DFT results

Within r2SCAN meta-GGA, As1 B1 Cs3 P1 [Cc] is found to have a total spin moment of 0.00 μB per formula unit.

Ti3SnO8 [P2] was studied in r²SCAN+U, where its total spin moment equals 0.00 μB per formula unit.